DFT results

| compound | space group | functional | result |
|---|---|---|---|
| Cu2TeBr | P4mm, tetragonal | r²SCAN+rVV10 | ε2^inter(3 eV) 1.5; ε2^inter(5 eV) 5.4 |
| NiPtCu | Imm2, orthorhombic | r2SCAN | ε2^inter(0.5 eV) 87; ε2^inter(0.75 eV) 57; ε2^inter(1 eV) 36; ε2^inter(1.25 eV) 33; ε2^inter(1.5 eV) 33; ε2^inter(2 eV) 21 |